Computed values

Co2(AsO4)(OH) [Pnnm] / r²SCAN+U / shear modulus: 36.4 GPa / Young's modulus: 96.4 GPa / Poisson ratio: 0.32 / density: 4.20 g/cm³ / hydrostatic bulk modulus: 88.0 GPa / universal anisotropy index: 0.57
monoclinic AgBi5Nb4O18 [Cm] / DFT (r2SCAN) / shear modulus: 49.6 GPa / Young's modulus: 119 GPa / Poisson ratio: 0.20 / density: 7.87 g/cm³ / hydrostatic bulk modulus: 65.5 GPa / universal anisotropy index: 0.35
triclinic Ag2In8Sn [P-1] / DFT (r2SCAN) / shear modulus: 5.7 GPa / Young's modulus: 16.4 GPa / Poisson ratio: 0.44 / density: 7.53 g/cm³ / hydrostatic bulk modulus: 41.6 GPa / universal anisotropy index: 3.2
Ti2Ni2SnSb [I-42d] / DFT (r2SCAN) / shear modulus: 74.1 GPa / Young's modulus: 189 GPa / Poisson ratio: 0.27 / density: 7.32 g/cm³ / hydrostatic bulk modulus: 138 GPa / universal anisotropy index: 0.00